{"formula": "vertical MoxW1−xTe2 (x = 0.25)/PtSTe heterostructure of monolayers", "xc": "r²SCAN+rVV10 with HSE06 band edges", "electron barrier from the lower sheet into the upper [eV]": 0.0784}
{"formula": "vertical WSe2/MgPSe3 heterostructure of monolayers", "xc": "r²SCAN+rVV10 with HSE06 band edges", "electron barrier from the lower sheet into the upper [eV]": 0.0510}
{"formula": "vertical MoTeS/PtSeTe heterostructure of monolayers", "xc": "r²SCAN+rVV10 with HSE06 band edges", "remark": "unreliable, as it has next to no gap", "electron barrier from the lower sheet into the upper [eV]": -0.840}
{"formula": "vertical YOI/BiOBr heterostructure of monolayers", "xc": "r²SCAN+rVV10 with HSE06 band edges", "electron barrier from the lower sheet into the upper [eV]": 2.46}
{"formula": "vertical WS2/WSeTe heterostructure of monolayers", "xc": "r²SCAN+rVV10 with HSE06 band edges", "electron barrier from the lower sheet into the upper [eV]": -0.593}
{"formula": "vertical ZrSe3/Bi2Te2S heterostructure of monolayers", "xc": "r²SCAN+rVV10 with HSE06 band edges", "electron barrier from the lower sheet into the upper [eV]": 0.342}
{"formula": "vertical CH/WSi2N4 heterostructure of monolayers", "xc": "r²SCAN+rVV10 with HSE06 band edges", "electron barrier from the lower sheet into the upper [eV]": 1.92}
{"formula": "vertical WTe2/MoxW1−xS2 (x = 0.75) heterostructure of monolayers", "xc": "r²SCAN+rVV10 with HSE06 band edges", "electron barrier from the lower sheet into the upper [eV]": 0.435}
{"formula": "vertical WS2/MoTe2 heterostructure of monolayers", "xc": "r²SCAN+rVV10 with HSE06 band edges", "electron barrier from the lower sheet into the upper [eV]": -0.0616}
{"formula": "vertical MoTe2/PdS2 heterostructure of monolayers", "xc": "r²SCAN+rVV10 with HSE06 band edges", "electron barrier from the lower sheet into the upper [eV]": 0.233}
{"formula": "BN on PtSSe", "xc": "r²SCAN+rVV10 with HSE06 band edges", "electron barrier from the lower sheet into the upper [eV]": 2.81}
{"formula": "vertical HfNCl/In2Se3-tet heterostructure of monolayers", "xc": "r²SCAN+rVV10 with HSE06 band edges", "electron barrier from the lower sheet into the upper [eV]": -0.122}
{"formula": "vertical BiOCl/HgI2 heterostructure of monolayers", "xc": "r²SCAN+rVV10 with HSE06 band edges", "electron barrier from the lower sheet into the upper [eV]": -0.757}
{"formula": "SbI3 on In2Se3-tet", "xc": "r²SCAN+rVV10 with HSE06 band edges", "electron barrier from the lower sheet into the upper [eV]": -0.0341}